Calculated properties

trigonal SrAs2O6 (P-31m, no. 162) was studied in ensemble Monte Carlo (on r2SCAN's valleys corrected by HSE06), where its electron peak velocity v_peak equals 1.83 10⁷ cm/s, its E-field to attain 90% of max. electron velocity equals 540 kV/cm, its μ_e along the field (Monte Carlo) equals 100 cm² V⁻¹ s⁻¹, its average electron energy at 20 kV/cm equals 0.042 eV, its average electron velocity over the first 50 nm at 20 kV/cm equals 0.18 10⁷ cm/s and its electron drift velocity under an applied field of 20 kV/cm equals 0.191 10⁷ cm/s.